Calculated properties

L12 LaTl3 (space group Pm-3m) by PET-OMAD-S (machine-learned potential) => lowest optical phonon at the zone centre (negative if imaginary) 55.32 cm⁻¹, mean linear thermal expansion coefficient at 300 K 24.69 10⁻⁶/K, mean Grüneisen parameter at 300 K 2.382, heat capacity at constant pressure at 300 K 104.08 J/(mol K), entropy at 298.15 K 224.04 J/(mol K)
MoGeSi (space group P4/nmm) by PBEsol, harmonic => ratio of the lowest phonon gap's upper edge to its lower (1 if there is no gap) by PBEsol 1, zero-point energy by PBEsol 48.0 meV per atom, vibrational entropy at 298 K by PBEsol 70.2 J/(mol K)
Li2AuIn (space group F-43m) by DFT-PBEsol => lowest optical phonon at the zone centre (negative if imaginary) 119.5 cm⁻¹, mean linear thermal expansion coefficient at 300 K 20.34 10⁻⁶/K, mean Grüneisen parameter at 300 K 1.688, heat capacity at constant pressure at 300 K 94.56 J/(mol K), entropy at 298.15 K 137.52 J/(mol K)
KCu3S2 (space group P-3m1), element: K by a learned potential, harmonic, on a structure that the potential relaxed and DFT didn't => ratio of the lowest phonon gap's upper edge to its lower (1 if there is no gap) by a learned potential 1.4, zero-point energy by a learned potential 32.4 meV per atom, vibrational entropy at 298 K by a learned potential 220.2 J/(mol K), mean frequency of K's vibrations by a learned potential 96 cm⁻¹, root-mean-square displacement of K along one axis at 298 K by a learned potential 0.168 Å
TaRuGe (space group Pnma), element: Ge by PBEsol, harmonic => ratio of the lowest phonon gap's upper edge to its lower (1 if there is no gap) by PBEsol 1, zero-point energy by PBEsol 31.7 meV per atom, vibrational entropy at 298 K by PBEsol 102.6 J/(mol K), mean frequency of Ge's vibrations by PBEsol 225 cm⁻¹, mean force constant of Ge by PBEsol 242 N/m, root-mean-square displacement of Ge along one axis at 0 K by PBEsol 0.0367 Å
Li3Mo2N4 (space group R-3m) by PBEsol, harmonic => ratio of the lowest phonon gap's upper edge to its lower (1 if there is no gap) by PBEsol 1, zero-point energy by PBEsol 84.0 meV per atom, vibrational entropy at 298 K by PBEsol 113.4 J/(mol K)
AlB2-type scandium diboride (ScB2) by PET-OMAD-S (machine-learned potential) => mean linear thermal expansion coefficient at 300 K 5.473 10⁻⁶/K, mean Grüneisen parameter at 300 K 1.044, heat capacity at constant pressure at 300 K 49.32 J/(mol K), entropy at 298.15 K 34.32 J/(mol K); vs experiment: linear thermal expansion coefficient = 7.1 10⁻⁶/K (293 to 873 K, average over directions)
RbInP2S6 (space group P312), element: Rb by PBEsol, harmonic => ratio of the lowest phonon gap's upper edge to its lower (1 if there is no gap) by PBEsol 1.06, zero-point energy by PBEsol 43.1 meV per atom, vibrational entropy at 298 K by PBEsol 329 J/(mol K), harmonic heat capacity at 298 K by PBEsol 217 J/(mol K), mean frequency of Rb's vibrations by PBEsol 58 cm⁻¹